First-principles data

Task: estimate the DFT (r2SCAN) result for MnNiRuSi [F-43m].
Answer: modulus of rigidity (G) 91.0 GPa, Young's modulus of elasticity 240 GPa, ν 0.32, calculated density 8.21 g/cc, bulk modulus (K) 220 GPa and elastic anisotropy (universal index) 0.52

Q: What does DFT (r2SCAN) give for Ir4CuGa3 [I4/mmm]?
A: The modulus of rigidity (G) is 102 GPa, the Young's modulus of elasticity is 270 GPa, the ν is 0.32, the calculated density is 16 g/cc, the bulk modulus (K) is 251 GPa and the elastic anisotropy (universal index) is 0.15.

Q: What does DFT (r2SCAN) give for ZnBe15O16 [P-4m2]?
A: The modulus of rigidity (G) is 147 GPa and the Young's modulus of elasticity is 361 GPa.

Q: What does DFT (r2SCAN) give for Zr2CuAl2 [C2/m]?
A: The modulus of rigidity (G) is 69.0 GPa, the Young's modulus of elasticity is 174 GPa, the ν is 0.26, the calculated density is 5.52 g/cc, the bulk modulus (K) is 120 GPa and the elastic anisotropy (universal index) is 0.44.

Task: estimate the DFT (r2SCAN) result for Zr2Zn [I4/mmm].
Answer: modulus of rigidity (G) 44.2 GPa, Young's modulus of elasticity 116 GPa, ν 0.31, calculated density 6.72 g/cc, bulk modulus (K) 104 GPa and elastic anisotropy (universal index) 1.8

Task: estimate the r²SCAN+rVV10 result for CaPtTe2Cl2 [P-3m1].
Answer: modulus of rigidity (G) 15 GPa and Young's modulus of elasticity 37 GPa

Q: What does r²SCAN+rVV10 give for RbCdInAs2 [P3m1] (no spin)?
A: The modulus of rigidity (G) is 22 GPa and the Young's modulus of elasticity is 54.9 GPa.

Task: estimate the DFT (r2SCAN) result for Ni4PdPt [Pmmm].
Answer: modulus of rigidity (G) 82.4 GPa, Young's modulus of elasticity 219 GPa, ν 0.33, calculated density 12.1 g/cc, bulk modulus (K) 210 GPa and elastic anisotropy (universal index) 0.81